Formula & Space group & Case & Method & Remark & Result \\
\hline
Lu11Y5O24 & C2 & - & DFT-r2SCAN & - & highest longitudinal-optic (LO) polar mode frequency 621 cm⁻¹ \\
RuNi3Si8 & Fmmm & neutral native Ni interstitial, 24-atom cell, from the pure elements & DFT-PBEsol & - & E_form -0.03 eV \\
Ca3GaAl3 & C2/m & - & DFT-r2SCAN & metallic, and in good metals electrons carry most of the heat & B/G ratio 1.65; speed of longitudinal sound waves 5.64 km/s; transverse acoustic velocity 3.26 km/s; Debye velocity 3.62 km/s; Debye temperature TD 367 K; minimum phonon thermal conductivity 0.78 W m-1 K-1 \\
La2GeSi3 & Imm2 & - & DFT-r2SCAN & - & shear elastic modulus 32.6 GPa; elastic modulus 85.9 GPa; Poisson's ratio ν 0.32; ρ 5.38 g/cc; hydrostatic bulk modulus 76.9 GPa; universal anisotropy index (5G_V/GR + KV/KR − 6) 0.41 \\
MgGa2SiN4 & I-42m & -1.5% biaxial strain in the (001) plane & DFT-r2SCAN & without LO-TO splitting & highest phonon wavenumber at q = 0 (without LO–TO splitting) 818 cm⁻¹ \\
TiNi12 & I4/mmm & - & DFT-r2SCAN & - & calculated energy band gap 0.00 eV \\
Cu2BeSiSe4 & I-42m & conduction-band electrons & r²SCAN+SOC & The undoped crystal's own electrons and holes change the coefficient by 10 μV/K or more up to 10¹⁸ per cm³ at 900 K, and the second set's often at heavier doping and lower temperature too. Those values hang on the gap, and on giving electrons and holes the same relaxation time. r2SCAN usually makes a gap too narrow. HSE06 gives these bands a gap of 1.63 eV & maximum S²σ/τ at 600 K for abs(S) ≥ 100 μV/K 20 ×10¹⁰ W/(m K² s) \\
Y6Pd2S & P21/c & - & DFT-r2SCAN & - & mean atoms-in-molecules (AIM) charge on Y 1.19 e; mean atoms-in-molecules (AIM) charge on Pd -2.69 e; mean atoms-in-molecules (AIM) charge on S -1.75 e \\